CeCoAl2 (space group Cmcm)
functional: r2SCAN
cell volume (16 atoms): 298.6 Å³